Computed values

Within r2SCAN meta-GGA, AgGe13Si17P (Pm) is found to have an energy above the convex hull of 62 meV per atom, an atomization energy per atom of 4.20 eV/atom, a density of states at the Fermi energy of 0.13 per eV per atom, a band-structure Sommerfeld coefficient γ_band of 10.2 mJ/(mol K²) and a theoretical density of 3.82 g/cc.
Within r2SCAN meta-GGA, Zr7In3N2 (Cmmm, orthorhombic) is found to have an energy above the convex hull of 72 meV per atom, an atomization energy per atom of 5.60 eV/atom, a density of states at the Fermi energy of 0.52 per eV per atom, a band-structure Sommerfeld coefficient γ_band of 14.8 mJ/(mol K²) and a theoretical density of 7.33 g/cc.
Within r2SCAN meta-GGA, Gd3Co (Pnma, orthorhombic) is found to have an energy above the convex hull of 26 meV per atom, an atomization energy per atom of 4.21 eV/atom, a density of states at the Fermi energy of 0.72 per eV per atom, a band-structure Sommerfeld coefficient γ_band of 6.80 mJ/(mol K²) and a theoretical density of 8.24 g/cc. Measurements on it find a density of 8.29 g/cm³ (Fe3C type, single crystal, X-ray density, single-crystal X-ray diffraction).
CaZrPd2 (P4/mmm, tetragonal) was studied in r2SCAN meta-GGA, where its energy above the convex hull equals 1 meV per atom, its atomization energy per atom equals 4.68 eV/atom, its density of states at the Fermi energy equals 0.63 per eV per atom, its band-structure Sommerfeld coefficient γ_band equals 5.92 mJ/(mol K²) and its theoretical density equals 6.93 g/cc.
Fe2Rh5Sn (Pbam, orthorhombic) was studied in r2SCAN meta-GGA, where its energy above the convex hull equals 49 meV per atom, its atomization energy per atom equals 5.19 eV/atom, its density of states at the Fermi energy equals 0.45 per eV per atom, its band-structure Sommerfeld coefficient γ_band equals 8.40 mJ/(mol K²), its theoretical density equals 10.78 g/cc and its E_form (SOC) equals -0.210 eV/atom.
Ni2PdPt (Cmmm, orthorhombic) was studied in r2SCAN meta-GGA, where its energy above the convex hull equals 18 meV per atom, its atomization energy per atom equals 4.83 eV/atom, its density of states at the Fermi energy equals 0.91 per eV per atom, its band-structure Sommerfeld coefficient γ_band equals 8.52 mJ/(mol K²), its theoretical density equals 13.32 g/cc and its E_form (SOC) equals -0.058 eV/atom.
Within r2SCAN meta-GGA, VMo3 (Fm-3m, cubic) is found to have an energy above the convex hull of 3 meV per atom, an atomization energy per atom of 5.49 eV/atom, a density of states at the Fermi energy of 0.50 per eV per atom, a band-structure Sommerfeld coefficient γ_band of 4.72 mJ/(mol K²) and a theoretical density of 9.38 g/cc.
Within r2SCAN meta-GGA, Hf2AlN MAX phase (P6_3/mmc, hexagonal) is found to have an energy above the convex hull of 34 meV per atom, an atomization energy per atom of 6.45 eV/atom, a density of states at the Fermi energy of 0.32 per eV per atom, a band-structure Sommerfeld coefficient γ_band of 3.00 mJ/(mol K²), a theoretical density of 10.57 g/cc and an E_form (SOC) of -1.172 eV/atom.
La2Fe5Si4 (Fmmm, orthorhombic) was studied in r2SCAN meta-GGA, where its energy above the convex hull equals 127 meV per atom, its atomization energy per atom equals 4.88 eV/atom, its density of states at the Fermi energy equals 0.29 per eV per atom, its band-structure Sommerfeld coefficient γ_band equals 7.6 mJ/(mol K²) and its theoretical density equals 6.04 g/cc.
Sr4AgZn2 (I4/mmm, tetragonal) was studied in r2SCAN meta-GGA, where its energy above the convex hull equals 74 meV per atom, its atomization energy per atom equals 1.98 eV/atom, its density of states at the Fermi energy equals 0.64 per eV per atom, its band-structure Sommerfeld coefficient γ_band equals 10.57 mJ/(mol K²) and its theoretical density equals 4.12 g/cc.
Within r2SCAN meta-GGA, Mg4Au3 (R-3m, rhombohedral) is found to have an energy above the convex hull of 4 meV per atom, an atomization energy per atom of 3.01 eV/atom, a density of states at the Fermi energy of 0.26 per eV per atom, a band-structure Sommerfeld coefficient γ_band of 4.27 mJ/(mol K²), a theoretical density of 8.54 g/cc and an E_form (SOC) of -0.585 eV/atom.
Within r2SCAN meta-GGA, CaLa2In (P4/mmm) is found to have an energy above the convex hull of 94 meV per atom, an atomization energy per atom of 3.42 eV/atom, a density of states at the Fermi energy of 0.87 per eV per atom, a band-structure Sommerfeld coefficient γ_band of 8.20 mJ/(mol K²) and a theoretical density of 5.44 g/cc.
TaNi7As2 (I4/mmm, tetragonal) was studied in r2SCAN meta-GGA, where its energy above the convex hull equals 50 meV per atom, its atomization energy per atom equals 4.86 eV/atom, its density of states at the Fermi energy equals 0.54 per eV per atom, its band-structure Sommerfeld coefficient γ_band equals 12.8 mJ/(mol K²), its theoretical density equals 9.62 g/cc and its E_form (SOC) equals -0.239 eV/atom.
La2RhPtP2 (P-6m2, hexagonal) was studied in r2SCAN meta-GGA, where its energy above the convex hull equals 2 meV per atom, its atomization energy per atom equals 5.77 eV/atom, its density of states at the Fermi energy equals 0.26 per eV per atom, its band-structure Sommerfeld coefficient γ_band equals 3.72 mJ/(mol K²), its theoretical density equals 8.43 g/cc and its E_form (SOC) equals -1.466 eV/atom.
Within r2SCAN meta-GGA, Y2CuGe (P2_1/m, monoclinic) is found to have an energy above the convex hull of 39 meV per atom, an atomization energy per atom of 4.66 eV/atom, a density of states at the Fermi energy of 0.49 per eV per atom, a band-structure Sommerfeld coefficient γ_band of 4.64 mJ/(mol K²) and a theoretical density of 5.83 g/cc.
La5IrGe2N (Cmc2_1, orthorhombic) was studied in r2SCAN meta-GGA, where its energy above the convex hull equals 26 meV per atom, its atomization energy per atom equals 5.39 eV/atom, its density of states at the Fermi energy equals 0.58 per eV per atom, its band-structure Sommerfeld coefficient γ_band equals 12.24 mJ/(mol K²), its theoretical density equals 7.48 g/cc and its E_form (SOC) equals -1.012 eV/atom.